Within r2SCAN, KBa11Ru4H24O3F [Pm] is found to have a volume of the conventional unit cell (Z = 1) of 643.7 Å³. RbPaS3 [C2/m] was studied in r2SCAN, where its cell volume V equals 607.4 Å³ and its number of atoms in the cell equals 20. SiC [P-6m2] was studied in r2SCAN+D3(BJ), where its conventional cell volume (Z = 1) equals 17.72 Å³. Within N12, Cs2Li2CdHgSe4 [C222] is found to have a volume of the conventional unit cell of 569.4 Å³ and a number of formula units Z of 2. ordered In2As0.5P0.5Bi [I-4] was studied in HSE06, where its conventional cell volume equals 514.5 Å³, its number of atoms in the cell equals 16 and its volume per atom equals 32.16 Å³. Within PBEsol, FeAl2B6 [C2/m] is found to have a unit cell volume (18 atoms) of 146.0 Å³. Within r2SCAN, SrLa3Zn2 [P4/mmm] is found to have a unit cell volume of 198.4 Å³ and a number of formula units Z of 1. Within PET-OMat-S+D3(BJ) (machine-learned potential), ordered InAs0.25Sb0.25P0.5 [Amm2] is found to have a conventional cell volume of 457.3 Å³, a number of atoms in the cell of 16 and a volume per atom of 28.58 Å³. Ba2Sr2Ca4Si3Ge [I4mm] was studied in LDA, where its cell volume equals 727.9 Å³ and its number of formula units Z equals 2. Cu4InSn2Sb [I4/mmm] was studied in r2SCAN, where its unit cell volume (Z = 2) equals 312.6 Å³ and its volume per atom equals 19.54 Å³. Within r2SCAN, CsCl-type NiTi is found to have a unit cell volume (2 atoms) of 26.72 Å³. Within PBEsol+D3(BJ), cristobalite-type BPO4 [I-4] is found to have a cell volume V (12 atoms) of 124.3 Å³. Within r2SCANh, NaCuBeSnS4 [I-4] is found to have a unit cell volume (Z = 2) of 328.2 Å³. Within PBE, W2Nb [Fmmm] is found to have a unit cell volume of 200.0 Å³ and a number of atoms in the cell of 12. Ba2IrPtSe6 [Fm-3m] was studied in MACE-MPA-0 (machine-learned potential), where its conventional cell volume equals 1040 Å³ and its number of formula units Z equals 4. Sr3ZrSi2O9 [P2_1/c] was studied in r2SCAN, where its unit cell volume equals 859.8 Å³ and its number of formula units Z equals 4.